DFT results

crystal, space group, method, remark, total magnetic moment per formula unit [μB]
Be4ON2, Fd-3m, r2SCAN+rVV10, -, 0.00
Na3WO4Br, P6_3mc, DFT (r2SCAN), -, 0.00
CuZn7Al7SnP8S8, R3m, r2SCANh, -, 0.00
AgCu5S4, Cm, DFT (r2SCAN), the magnetic order is undecided, 1.31
Co6Ni5, P-1, DFT-PBEsol, -, 12.92
ZnCrRhO4, Imma, r2SCAN+U, -, 0.00
MgIn10Se10S6, R3m, r2SCAN+rVV10, -, 0.00
LiSrCuF6, P312, TM, -, 2.00
LuAg3O6, P3121, DFT (r2SCAN), -, 0.00
Y4PtTe3, Pm-3m, r2SCAN+rVV10, -, 1.27
FeSi-type PdGa, -, DFT (r2SCAN), -, 0.00
Ta6Cr3Mn3C2, Imm2, DFT-PBE, another spin order may be lower, 2.77
SrCuTeO6, P312, DFT (r2SCAN), other calculations of this phase find no net moment, 1.00
Li4GeO4, Cmcm, DFT (r2SCAN), -, 0.00
Mn3Co6Ga2Ge, P-3m1, DFT-PBE, another spin order may be lower, 13.05
Li2CrO4, Fddd, DFT-PBE, -, 0.00
Cu8Mg16PtIn7Se32, P1, r2SCAN+rVV10, -, 0.00
Nb7Co, Im-3m, r2SCAN+rVV10, another spin order may be lower, 0.56
BiAlSe3, Ama2, r2SCAN+D4, -, 0.00
Ba2Sr2Ni8V7SiO32, P1, r2SCAN+U, the magnetic order is undecided, 3.00
LaY2RhAl3Si2, Amm2, DFT (r2SCAN), -, 0.00
V4TeS8Br4, Pmmn, r2SCAN+rVV10, -, 0.00
ThRu, Pm-3m, DFT (r2SCAN), -, 0.00
BaAu2GeSe4, C222_1, r2SCAN+rVV10, -, 0.00
WC-type RuB, -, DFT-PBE, -, 0.00
antifluorite Mg2Sn, Fm-3m, DFT (r2SCAN), -, 0.00
La4Cu3MoO12, P2_1/m, DFT (r2SCAN), -, 0.00
InRhCl6, P312, rev-vdW-DF2, -, 0.00
CrPt2Pd, P4/mmm, hybrid DFT (HSE06), other calculations of this phase find no net moment, 2.68
Y3ScSi3, P6_3/mcm, DFT (r2SCAN), -, 0.00
Fe6CoPt2, I4/mmm, DFT (r2SCAN), the magnetic order is undecided, 20.37
SrCaGaTaO6, Pc, DFT (r2SCAN), -, 0.00